Computed values

Compound; Symmetry; Method; Volume scaling exponent of the magnetic moment; Bulk modulus of elasticity [GPa]; experiment
BiFe6La12; Im-3; r2SCAN; 0.92; 35.3; -
Fe2GaIr; F-43m; r2SCAN; 0.77; 197; -
La2TiPd3Sb4; P-4m2; r2SCAN; 0.25; 94.0; -
C6Gd3Mn2; P6_3/m; r2SCAN; 0.43; 132; -
SrMnAl11; C2/m; r2SCAN; 1.49; 70.3; -
Cu2Fe5O24P6; P-1; r2SCAN+U; 0.05; 116; -
dhcp Y; P63/mmc; r2SCAN; 0.75; 39.0; Y (hexagonal, P63/mmc): bulk modulus = 41.2 GPa
Cr2GaC; R-3m; r2SCAN; 1.19; 144; Cr2GaC (MAX phase, P63/mmc): bulk modulus = 188 GPa